Computed values

With r2SCAN+rVV10, we obtain for ML MoSSe (Se side down) supported on Ag(100) an energy per unit area to separate the interface into unrelaxed slabs of 0.728 J/m2, an interfacial separation d_int of 2.713 Å and a work function Φ of the contact of 4.349 eV.

With r2SCAN+rVV10, we obtain for monolayer HfSe2 on VSe2 an energy per unit area to separate the interface into unrelaxed slabs of 0.266 J/m2, an interfacial separation d_int of 3.413 Å, a work function Φ of the contact of 5.226 eV and a vacuum level with the sheet relative to that without it of 0.002 eV.

With r2SCAN+rVV10, we obtain for monolayer PdS2 on Co(0001) (remark: the sheet didn't stay whole) an energy per unit area to separate the interface into unrelaxed slabs of 2.19 J/m2, an interfacial separation d_int of 1.94 Å, a work function Φ of the contact of 5.12 eV and a vacuum level with the sheet relative to that without it of 0.171 eV.

Calculations on monolayer MoS2 on Td-WTe2 with r2SCAN+rVV10 yield an energy per unit area to separate the interface into unrelaxed slabs of 0.273 J/m2, an interfacial separation d_int of 3.42 Å, a work function Φ of the contact of 4.55 eV and a vacuum level with the sheet relative to that without it of 0.149 eV.

Calculations on ML h-BN supported on NiTe2 with r2SCAN+rVV10 yield an energy per unit area to separate the interface into unrelaxed slabs of 0.263 J/m2, an interfacial separation d_int of 3.596 Å, a work function Φ of the contact of 4.652 eV and a vacuum level with the sheet relative to that without it of -0.277 eV.

Calculations on ML InSe supported on TiS2 with r2SCAN+rVV10 yield an energy per unit area to separate the interface into unrelaxed slabs of 0.235 J/m2, an interfacial separation d_int of 3.346 Å, a work function Φ of the contact of 5.989 eV and a vacuum level with the sheet relative to that without it of -0.208 eV.

With r2SCAN+rVV10, we obtain for ML PtSe2 supported on Ti3C2Cl2 an energy per unit area to separate the interface into unrelaxed slabs of 0.244 J/m2, an interfacial separation d_int of 3.42 Å, a work function Φ of the contact of 4.52 eV and a vacuum level with the sheet relative to that without it of 0.153 eV.

Calculations on ML ZrSe3 supported on Os(0001) with r2SCAN+rVV10 (remark: the sheet didn't stay whole) yield an energy per unit area to separate the interface into unrelaxed slabs of 2.05 J/m2, an interfacial separation d_int of 2.44 Å, a work function Φ of the contact of 5.50 eV and a vacuum level with the sheet relative to that without it of -0.592 eV.

With r2SCAN+rVV10, we obtain for ML PtSe2 supported on In(001) an energy per unit area to separate the interface into unrelaxed slabs of 0.525 J/m2, an interfacial separation d_int of 2.901 Å and a work function Φ of the contact of 4.069 eV.

With r2SCAN+rVV10, we obtain for monolayer phosphorene on Ti(11-20) (remark: the sheet didn't stay whole) an energy per unit area to separate the interface into unrelaxed slabs of 8.467 J/m2, an interfacial separation d_int of 1.326 Å, a work function Φ of the contact of 3.252 eV and a vacuum level with the sheet relative to that without it of 1.849 eV.

Calculations on ML BiOI supported on TiN(100) with r2SCAN+rVV10 yield an energy per unit area to separate the interface into unrelaxed slabs of 0.533 J/m2, an interfacial separation d_int of 3.21 Å, a work function Φ of the contact of 2.84 eV and a vacuum level with the sheet relative to that without it of 1.14 eV.

With r2SCAN+rVV10, we obtain for ML ZrNCl supported on As(0001) an energy per unit area to separate the interface into unrelaxed slabs of 0.216 J/m2, an interfacial separation d_int of 3.42 Å, a work function Φ of the contact of 4.38 eV and a vacuum level with the sheet relative to that without it of 0.390 eV.

With r2SCAN+rVV10, we obtain for ML BiOI supported on NbN(100) an energy per unit area to separate the interface into unrelaxed slabs of 0.633 J/m2, an interfacial separation d_int of 3.11 Å, a work function Φ of the contact of 3.237 eV and a vacuum level with the sheet relative to that without it of 0.738 eV.

With r2SCAN+rVV10, we obtain for monolayer GaSe on CoSi2(110) an energy per unit area to separate the interface into unrelaxed slabs of 0.388 J/m2, an interfacial separation d_int of 2.954 Å, a work function Φ of the contact of 5.024 eV and a vacuum level with the sheet relative to that without it of -0.688 eV.

Calculations on ML PdS2 supported on TaC(100) with r2SCAN+rVV10 yield an energy per unit area to separate the interface into unrelaxed slabs of 1.139 J/m2, an interfacial separation d_int of 2.641 Å, a work function Φ of the contact of 3.654 eV and a vacuum level with the sheet relative to that without it of 0.819 eV.

With r2SCAN+rVV10, we obtain for ML antimonene supported on TiS2 an energy per unit area to separate the interface into unrelaxed slabs of 0.270 J/m2, an interfacial separation d_int of 3.321 Å, a work function Φ of the contact of 5.938 eV and a vacuum level with the sheet relative to that without it of -0.836 eV.

Calculations on monolayer HfS2 on Nb2CS2 with r2SCAN+rVV10 yield an energy per unit area to separate the interface into unrelaxed slabs of 0.273 J/m2, an interfacial separation d_int of 3.284 Å, a work function Φ of the contact of 5.701 eV and a vacuum level with the sheet relative to that without it of -0.023 eV.

With r2SCAN+rVV10, we obtain for monolayer MoTe2 on Ti(0001) an energy per unit area to separate the interface into unrelaxed slabs of 1.693 J/m2, an interfacial separation d_int of 2.526 Å, a work function Φ of the contact of 4.597 eV and a vacuum level with the sheet relative to that without it of -0.323 eV.

Calculations on ML WSi2N4 supported on Au(110) with r2SCAN+rVV10 yield an energy per unit area to separate the interface into unrelaxed slabs of 0.473 J/m2, an interfacial separation d_int of 2.915 Å, a work function Φ of the contact of 5.033 eV and a vacuum level with the sheet relative to that without it of -0.866 eV.

Calculations on ML MoSi2N4 supported on TiSe2 with r2SCAN+rVV10 yield an energy per unit area to separate the interface into unrelaxed slabs of 0.297 J/m2, an interfacial separation d_int of 3.37 Å, a work function Φ of the contact of 5.444 eV and a vacuum level with the sheet relative to that without it of -0.161 eV.

Calculations on monolayer HfSe2 on Pt(111) with r2SCAN+rVV10 yield an energy per unit area to separate the interface into unrelaxed slabs of 0.938 J/m2, an interfacial separation d_int of 2.50 Å, a work function Φ of the contact of 5.85 eV and a vacuum level with the sheet relative to that without it of -0.826 eV.